First-principles data

r2SCAN gives V2FePd3 (space group P4/mmm) a unit-cell volume (Z = 1) of 83.94 Å³.
r2SCAN+rVV10 gives Al2CaAs2 (space group P6_3/mmc) a unit cell volume (10 atoms) of 230.3 Å³.
r2SCAN gives TiMnCsS3 (space group P-1) a unit-cell volume (24 atoms) of 578.4 Å³.
PET-OMat-S (machine-learned potential) predicts that RuLiF6 (space group R-3) has a volume of the conventional unit cell (hexagonal axes) of 329.8 Å³, a number of atoms in the cell of 24 and a volume per atom of 13.74 Å³.